Computed values

[r2SCAN] orthorhombic TaV₆W₅ (Immm): heat of formation = -0.06 eV atom⁻¹
[r²SCAN+rVV10] Ni5AsSe2 (I4/mmm): heat of formation = -0.26 eV atom⁻¹
[r2SCAN] Rb5ErMo4O16 (P2/c): heat of formation = -2.45 eV atom⁻¹
[r²SCAN+rVV10] rhombohedral Pb₃PoS₂ (R3̄m): heat of formation = -0.46 eV atom⁻¹
[PBEsol] tetragonal AgLiY₂ (P4/mmm): heat of formation = -0.11 eV atom⁻¹
[r2SCAN] monoclinic AsLi₅O₅ (C2/m): heat of formation = -2.02 eV atom⁻¹
[LDA] orthorhombic BrClH₄Hg₂N₂ (Pmm2) (remark: doubtful: it includes the strain energy of another functional's geometry): heat of formation = -0.54 eV atom⁻¹
[revTPSS] Ga3AlAs3Sb (R3m) (remark: doubtful: it includes the strain energy of another functional's geometry): heat of formation = -0.25 eV atom⁻¹
[HSE06] cubic Ge₃O₁₂Te₂ (P2₁3): heat of formation = -1.22 eV atom⁻¹
[r2SCAN] Mg7Pt2Au2 (I4/mmm): heat of formation = -0.59 eV atom⁻¹
[rev-vdW-DF2] hexagonal Ni₅Pr (P6/mmm): heat of formation = -0.28 eV atom⁻¹; vs lab value: formation enthalpy -160.6 kJ/mol (CaCu5 type)
[r²SCAN+rVV10] monoclinic C₄H₈Cl₂CoO₂ (C2/c): heat of formation = -0.48 eV atom⁻¹